Computed values

| Formula | Space group | Case | Method | Remark | Result |
|---|---|---|---|---|---|
| InO6V2 | No. 2 | for T = 300 K | r2SCAN+U | - | a-axis lattice thermal conductivity of a single 100 nm grain 3.3 W/mK; intragranular κ_lat along the b axis (grain size 100 nm) 2.9 W/mK; lattice thermal conductivity along the c axis within a single 100 nm grain 4.5 W/mK |
| Ca5S6Sr | No. 12 | - | r²SCAN | - | rms vibrational amplitude of strontium along a single axis at T = 0 K 0.041 Å; rms vibrational amplitude of calcium along a single axis at T = 0 K 0.051 Å; rms vibrational amplitude of sulfur along a single axis at T = 0 K 0.052 Å |
| Al2CuY | No. 166 | - | r²SCAN | metallic, and in good metals electrons carry most of the heat | bulk modulus divided by modulus of rigidity 1.56; vl 6.08 km/s; transverse speed of sound 3.57 km/s; mean sound velocity vm 3.96 km/s; T_Debye 451 K; lower limit of lattice thermal conductivity 1.1 W/mK |
| Ba4TiAs4 | P-43n | - | r2SCAN+rVV10 | - | As 4p PDOS per atom integrated over occupied states 4.6; mean energy of the filled arsenic 4p states measured from the valence band edge -1.17 eV |
| O9Sr4Ta2 | No. 165 | (0001) facet | r²SCAN | - | surface IP 2.72 eV |
| CaCuLaSe2Te | No. 63 | - | r2SCAN+rVV10 | - | E_above_hull 93 meV per atom; E_coh 4.71 eV atom⁻¹; density 5.35 g/cm3; ΔEf with SOC -1.628 eV atom⁻¹ |
| rhombohedral CuLaO3 | - | under biaxial strain of -1% in the (10-10) plane | SCAN | - | DOS near EF (about ±0.2 eV) 0.254 states/eV per atom |
| FeSb2Y | No. 129 | antimony-121 Mössbauer spectra | r²SCAN | - | site-averaged isomer shift δIS (rel. to InSb) 0.48 mm/s |
| La3Se5 | P63/mcm | - | r2SCAN+rVV10 | - | volume per atom 26.7 Å³/atom |
| Ni2Te3 | No. 167 | - | r²SCAN | - | Ni 3d PDOS per atom integrated over occupied states 8.9; occupied Ni 3d band center relative to the Fermi level -2.28 eV; Te 5s PDOS per atom integrated over occupied states 1.9; occupied Te 5s band center relative to the Fermi level -11.87 eV; Te 5p PDOS per atom integrated over occupied states 4.2; occupied Te 5p band center relative to the Fermi level -3.71 eV |
| AsBiInP | No. 160 | superlattice, 1/1 stacking | PBEsol | - | density 7.607 g/cm3; ⟨dNN⟩ 2.791 Å; unit-cell parameter a 3.943 Å; lattice parameter c 20.90 Å; mean separation ⟨d⟩ between arsenic and its 6 closest neighbors 2.922 Å; mean separation ⟨d⟩ between phosphorus and its 6 closest neighbors 2.821 Å |
| In2Te3 | I41md | In vacancy | r2SCAN+rVV10 with HSE06 band edges | further charges may be stable | E_ZPL (electron capture, initial charge +1) 1.18 eV; relaxation energy E_rel (electron capture, initial charge +1) 0.84 eV; average phonon energy ⟨ħω⟩ for electron trapping at a defect of charge +1 14 meV; lower limit of the Huang-Rhys parameter for electron capture at q = +1 58.0; classical NMP barrier (e⁻ capture, initial charge state +1) 0.03 eV |
| ordered Hg0.5Cd0.5S0.75Se0.25 | No. 156 | - | evGW@r2SCAN | - | theoretical electronic band gap 0.77 eV |
| Hf6C | P-3m1 | (01-16) surface | r²SCAN | - | surface energy 2.06 J m-2 |
| Br6Cu2Mo | No. 148 | under biaxial strain of +2.4% in the (0001) plane | rVV10 | - | volume per atom 27.0 Å³/atom |
| Y2Zn3Ga | Pmm2 | - | r²SCAN | - | 4d-projected local density of states at the Fermi level per eV per yttrium atom 1.15; 3d-projected local density of states at the Fermi level per eV per zinc atom 0.016; 4s-projected local density of states at the Fermi level per eV per gallium atom 0.013; 4p-projected local density of states at the Fermi level per eV per gallium atom 0.33 |
| AgCd2GaO4 | No. 121 | valence-band holes | r2SCAN + spin-orbit coupling | The undoped crystal's own electrons and holes change the coefficient by 10 μV/K or more up to 10²⁰ per cm³ at 300 K, up to 10²¹ at 600 K and up to 10²¹ at 900 K, and the second set's often at heavier doping and lower temperature too. Those values, of which some even have their sign reversed, hang on the overlap, and on giving electrons and holes the same relaxation time. r2SCAN can close a real gap. HSE06 gives these bands a gap of 1.07 eV | thermopower at 300 K for a doping level of 1e+18 cm⁻³ -48 μV/K; thermopower at 300 K for a doping level of 1e+19 cm⁻³ -29 μV/K; thermopower at 300 K for a doping level of 1e+20 cm⁻³ 144 μV/K; thermopower at 300 K for a doping level of 1e+21 cm⁻³ 172 μV/K |
| ordered In0.125Ga0.875Sb | No. 42 | - | HSE06 | - | theoretical largest energy gap near the Fermi level 0.618 eV; theoretical electronic gap between occupied and empty levels 0.618 eV |
| orthorhombic perovskite CuO3Se | - | - | r2SCAN + spin-orbit coupling | - | m_orb(Cu) for M ∥ a 0.029 Bohr magnetons; orbital magnetic moment of copper with spins along the b axis 0.043 Bohr magnetons |
| AgBiBr2S | No. 63 | - | r2SCAN+rVV10 | - | me* 0.33 m_0 |
| Ca2LaMn2O7 | No. 139 | - | r2SCAN+U | - | saturation magnetization 0.58 T; spin polarization at EF 100 % |
| ordered Ge0.1875Si0.8125 | No. 1 | - | HSE06 + spin-orbit coupling | - | thermopower S (undoped, best-conducting direction, 600 K) -106 μV/K; thermopower S (undoped, best-conducting direction, 900 K) -42 μV/K; thermopower S at 600 K (undoped, direction of second-highest electrical conductivity) -147 μV/K; thermopower S at 900 K (undoped, direction of second-highest electrical conductivity) -67 μV/K; undoped Seebeck coefficient along the third-best conducting direction at 600 K -124 μV/K; undoped Seebeck coefficient along the third-best conducting direction at 900 K -9 μV/K |
| RbInSb | C2/m | - | r2SCAN+rVV10 | - | Rb 4p PDOS per atom integrated over occupied states 6.0; mean energy of the filled rubidium 4p states measured from the valence band edge -12.54 eV; In 5s PDOS per atom integrated over occupied states 1.2; mean energy of the filled indium 5s states measured from the valence band edge -5.77 eV; In 5p PDOS per atom integrated over occupied states 1.9; Sb 5s PDOS per atom integrated over occupied states 1.6 |
| La5Sn3Zn | No. 193 | - | r²SCAN | - | ρλ product along the least favorable axis 66.3 ×10⁻¹⁶ Ω m²; transport spin polarisation 54 % |